Calculated properties

Q: What does r²SCAN give for ScZrTi (P-3m1)?
A: The Sc magnetic moment is 0.39 μB and the Zr magnetic moment is 0.05 μB.

Q: What does r²SCAN give for HfRuPtCu (Pmmm)?
A: The Ru magnetic moment is 0.35 μB, the Pt magnetic moment is 0.04 μB and the Cu magnetic moment is 0.04 μB.

Task: estimate the r²SCAN result for intermetallic ScTi2Ni2 (P4/mbm).
Answer: Sc magnetic moment 0.16 μB, Ti magnetic moment 0.06 μB and Ni magnetic moment 0.06 μB

Task: estimate the r²SCAN+rVV10 result for rubidium yttrium plutonium sulfide (Rb2YPuS4) (P2/m).
Answer: Pu magnetic moment 4.73 μB

Q: What does r²SCAN+U give for mercury manganese fluoride (Hg2MnF8) (C2/m)?
A: The Mn magnetic moment is 2.50 μB.

Task: estimate the r²SCAN+rVV10 result for potassium neptunium titanium selenide (K3NpTi2Se6) (C2/m).
Answer: Np magnetic moment 3.63 μB and Ti magnetic moment 0.93 μB

Q: What does r²SCAN+rVV10 give for potassium silver uranium sulfide (KAgUS3) (P2_1/m)?
A: The U magnetic moment is 1.91 μB.

Q: What does r²SCAN give for NpP2BrO8 (P-1)?
A: The Np magnetic moment is 1.83 μB.

Task: estimate the r²SCAN result for intermetallic Fe5Ni (P4/mmm).
Answer: Ni magnetic moment 0.76 μB